With r2SCAN+rVV10, we obtain for a random solid solution of Pb₀.₂₅₇Ba₀.₇₄₃Se [Fm3̄m, cubic] a formation enthalpy of -1.9 eV/atom.

Calculations on SrIn₂Ge₂ (strontium indium germanide) [P3̄m1, trigonal] with r2SCAN yield an ωp of 1.51 eV, a Fermi velocity vF (rms) of 5.49 ×10⁵ m/s, an electrical resistivity times electron MFP of 132 ×10⁻¹⁶ Ω m², a lowest Drude plasma frequency of 1.08 eV, a largest principal plasma frequency of 1.68 eV and a ρλ along the most favorable axis of 115 ×10⁻¹⁶ Ω m².

With r2SCAN+U, we obtain for Na4NiPd3O8 [C2/m] a m*_DOS (electrons) of 0.72 m0, a Nc at room temperature of 1.5e+19 cm^-3, an energy offset of the next same-spin conduction band of 0.15 eV, an effective mass of holes of 3.0 m0, a mh* (DOS) of 5.2 m0 and a NV (300 K) of 3e+20 cm^-3.

Calculations on a (001) thin film of TiPdP (titanium palladium phosphide) (thickness t ≈ 11 Å (ordered-cell indices), V substitution at the outermost Ti sites) with HSE06 yield an electronic DOS in a window of about ±0.2 eV centered on the Fermi energy of 0.187 states/eV per atom, a spin polarization near the Fermi level of 66.92 % and a largest local magnetic moment (spin contribution) of 2.287 Bohr magnetons.

With r2SCAN, we obtain for Er₁₂Re₅C₁₅ (erbium rhenium carbide) [P6̄2m, hexagonal] a bulk modulus of elasticity of 145 GPa.

With HSE06, we obtain for Sr2SmCu2GaO7 [Ima2] (remark: 4f levels left out) a calculated minimum direct band gap of 3.35 eV.

Calculations on AgPdO(PO₄) [P1̄, triclinic] with r2SCAN yield an Ag phonon band center of 97 cm^-1, a Pd phonon band center of 229 cm^-1, a P phonon band center of 589 cm^-1 and an O phonon band center of 473 cm^-1.

Measurements on CrTh2N3 (Immm) find a density of 10.623 g/cm³ (U2CrN3 type, X-ray density). With r2SCAN, we obtain for CrTh2N3 [Immm] a shear elastic modulus of 115 GPa, a Young's modulus E of 290 GPa, a lateral contraction ratio ν of 0.26, a ρ of 10.5 g/cc, a bulk modulus of elasticity of 196 GPa and a universal anisotropy factor AU of 0.17.

Calculations on Rh₂ZrIn intermetallic [Fm3̄m, cubic] with r2SCAN yield a mean Rh Bader volume of 19.4 Å^3, a mean Zr Bader volume of 12.8 Å^3 and a mean In Bader volume of 16.1 Å^3.

With r2SCAN+rVV10, we obtain for Ti3NbZn8 [P3m1] an electronic DOS in a window of about ±0.4 eV centered on the Fermi energy of 0.527 states/eV per atom, a spin polarization near the Fermi level of -22.19 % and a largest local magnetic moment (spin contribution) of 1.244 Bohr magnetons.

With r2SCAN, we obtain for Cu₉(PO₄)₈ [P1̄, triclinic] a copper 3d density of states at the Fermi energy per eV per copper atom of 0.28, a phosphorus 3p density of states at the Fermi energy per eV per phosphorus atom of 0.006 and an oxygen 2p density of states at the Fermi energy per eV per oxygen atom of 0.12.

Calculations on CoNi₃Si₂ (cobalt nickel silicide) [Ibam, orthorhombic] with r2SCAN yield a principal EFG component Vzz at the Co site of 2.89 ×10²¹ V/m², an asymmetry parameter of the electric field gradient at Co of 0.69, an unsigned quadrupole coupling constant (QCC) of Co of 29.4 MHz, a maximum cobalt nuclear quadrupole resonance (NQR) frequency of 5.98 MHz, a principal EFG component Vzz at the Si site of -2.82 ×10²¹ V/m² and an asymmetry parameter of the electric field gradient at Si of 0.22.

With PBEsol, harmonic, we obtain for V₃Sn intermetallic [Cmcm, orthorhombic] (element: Sn) a lowest zone-centre optic phonon wavenumber calculated with PBEsol (negative when imaginary) of -165 cm^-1, an ω_max(Γ) (PBEsol, no NAC) of 296 cm^-1, a lowest cell-doubling zone-boundary phonon frequency from PBEsol (imaginary frequencies given as negative) of -193 cm^-1, a PBEsol minimum phonon frequency ω_min (negative if imaginary, otherwise set to 0) of -193 cm^-1 and a PBEsol highest phonon frequency ω_max of 296 cm^-1.

When CuGaTe2 (chalcopyrite, I-42d) is measured, the band gap is 1.24 eV (direct). With r2SCAN+rVV10, we obtain for CuGaTe2 [R3m] a calculated band-gap energy of 0.0 eV.

Calculations on Nb₆IrPt intermetallic [Pm3̄, cubic] with PBEsol yield a bulk modulus of 234 GPa.

With strained cells' levels (r2SCAN, without spin-orbit coupling), we obtain for Cd2SeS [R3m] a deformation potential constant E1 for electrons of 4.1 eV.

Calculations on NaGeVS3 [P21/m] with r2SCAN+rVV10 yield a calculated minimum direct band gap of 0.36 eV.

With r2SCAN, we obtain for NiOBr [P4/nmm, tetragonal] a mean Ni spin magnetic moment including the spin polarization it induces of 1.81 Bohr magnetons.

Calculations on Gd₅Si₄ (gadolinium silicide) [Pnma, orthorhombic] with r2SCAN yield an average interband ε₂ between 800 and 2500 nm of 17.

Calculations on Cu₃CoCl₂F₆ [C2/m, monoclinic] with r2SCAN+U yield a mean Cu Bader volume of 9.8 Å^3, a mean Co Bader volume of 9.8 Å^3, a mean Cl Bader volume of 23.7 Å^3 and a mean F Bader volume of 13.5 Å^3.

Calculations on Zn₂MnTeO₆ [C2/c, monoclinic] (for T = 300 K) with r2SCAN+U yield a phonon frequency below which 50% of the heat is carried of 51 cm^-1 and a phonon frequency below which 90% of the heat is carried of 113 cm^-1.

With Boltzmann equation in r2SCAN+U, we obtain for Ti₂VO₄ (titanium vanadium oxide) [Fdd2, orthorhombic] a κC/(κP + κC) at room temperature (r2SCAN+U phonon BTE) of 4.47 % and a mean phonon Γ/ω (r2SCAN+U, 300 K) of 1.3 %.

Calculations on Sc₆Ru₅Pt intermetallic [Cmmm, orthorhombic] with r2SCAN yield a bulk modulus of 154 GPa.

Calculations on HfRh₃B (hafnium rhodium boride) [Pm3̄m, cubic] with HSE06 (remark: without LO-TO splitting) yield a top zone-centre optical mode of 554 cm^-1.

With r2SCAN, we obtain for gallium phosphate [Cc, monoclinic] a Pugh's ratio B/G of 2.17, a longitudinal wave velocity of 4.36 km s⁻¹, a shear wave velocity of 2.33 km s⁻¹, an average sound velocity of 2.60 km s⁻¹, a characteristic Debye temperature Θ of 327 K and a lower limit of lattice thermal conductivity of 0.89 W/(m·K).

Calculations on Ca3Ni6SiB2 [R-3m] with r2SCAN yield an ωp of 2.96 eV, a Fermi velocity vF (rms) of 3.46 ×10⁵ m/s, an electrical resistivity times electron MFP of 21.4 ×10⁻¹⁶ Ω m², a lowest Drude plasma frequency of 2.28 eV, a largest principal plasma frequency of 4.00 eV and a ρλ along the most favorable axis of 12.8 ×10⁻¹⁶ Ω m².

With r2SCAN+rVV10, we obtain for Y₄SiTe₃ [Cmmm, orthorhombic] a density of states at the Fermi energy including spin-orbit interaction of 0.39 per eV per atom.

Calculations on Ti₄Ir₃Cu intermetallic [Fmmm, orthorhombic] with r2SCAN yield a principal EFG component Vzz at the Ti site of 0.67 ×10²¹ V/m², an asymmetry parameter of the electric field gradient at Ti of 0.64, an unsigned quadrupole coupling constant (QCC) of Ti of 3.99 MHz, a maximum titanium nuclear quadrupole resonance (NQR) frequency of 0.818 MHz, a principal EFG component Vzz at the Cu site of 3.74 ×10²¹ V/m² and an asymmetry parameter of the electric field gradient at Cu of 0.27.

With r2SCAN, we obtain for Ti4AlSiN2 [P-6m2] (remark: metallic, and in good metals electrons carry most of the heat) a κe (Wiedemann–Franz, 300 K) of 29 W/(m·K), a Pugh's ratio B/G of 1.41, a longitudinal wave velocity of 8.78 km s⁻¹, a shear wave velocity of 5.30 km s⁻¹, an average sound velocity of 5.86 km s⁻¹, a characteristic Debye temperature Θ of 749 K and a lower limit of lattice thermal conductivity of 2.0 W/(m·K).

With HSE06, we obtain for In2SnTe5 [P1] a lowest optical phonon frequency at Γ (imaginary shown as negative) of 29.10 cm^-1.

Calculations on BeMn₃O₄ (beryllium manganese oxide) [P4̄3m, cubic] with r2SCAN+U yield a formation enthalpy of -2.2 eV/atom.

Calculations on CsZnNpS3 [Cmcm] with r2SCAN+rVV10 yield a ΔE_hull of 3 meV per atom, a cohesive energy of the solid of 4.38 eV/atom, a ρ of 5.26 g/cc and a formation energy with SOC of -1.548 eV/atom.